Calculated properties

| crystal | space group | method | result |
|---|---|---|---|
| Hf6CoSe2 | P-62m, no. 189 | DFT (LDA) | volume of the conventional unit cell 159.3 Å³; number of atoms in the cell 9 |
| Cs3KAg2P2 | Pm, no. 6 | TPSS | volume of the conventional unit cell (8 atoms) 271.9 Å³ |
| Co8Ni | I4/mmm, no. 139 | DFT-r2SCAN | volume of the conventional unit cell 194.8 Å³; number of formula units Z 2 |
| MoAuZn | P4mm, no. 99 | MS1 | volume of the conventional unit cell (6 atoms) 91.47 Å³ |
| Pb3Zn2S2Se3 | R3m, no. 160 | r2SCAN+rVV10 | volume of the conventional unit cell (hexagonal axes, 30 atoms) 715.7 Å³ |
| AgHgS | C2/m | DFT-r2SCAN | volume of the conventional unit cell (12 atoms) 290.5 Å³ |
| TaNb2VIr4Ge4 | I-42m, no. 121 | DFT-r2SCAN | volume of the conventional unit cell (Z = 2) 419.3 Å³ |
| Ag2In2SeSTe2 | P1, no. 1 | MACE-MPA-0+D3(BJ) (machine-learned potential) | volume of the conventional unit cell 236.2 Å³; number of formula units Z 1 |